DFT results

According to DFT (PBE), LaCoIrSi$_{2}$ in I$\bar{4}$m2 has a net moment per formula unit of 0.00 μB. At the AM05 level, V$_{3}$CrRu$_{4}$ in Im$\bar{3}$m shows a net moment per formula unit of 3.35 μB. According to r2SCAN+rVV10, Ca$_{4}$YSbTe$_{4}$ in I4/m has a net moment per formula unit of 0.00 μB. At the r2SCAN+U level, Fr$_{2}$BiCu$_{3}$F$_{11}$ in Pm (remark: the magnetic order is undecided) shows a net moment per formula unit of 0.00 μB. According to r2SCAN+rVV10, C$_{10}$H$_{12}$CuN$_{8}$S$_{2}$ in P2$_{1}$/c has a net moment per formula unit of 1.00 μB. At the r2SCAN+rVV10 level, GeSbTe$_{3}$ in R3m shows a net moment per formula unit of 0.00 μB. At the r2SCAN+U+rVV10 level, MgV$_{2}$F$_{12}$ in P2$_{1}$ shows a net moment per formula unit of 0.00 μB. According to WC, FePdNiPt in P4/mmm (remark: another spin order may be lower) has a net moment per formula unit of 4.46 μB.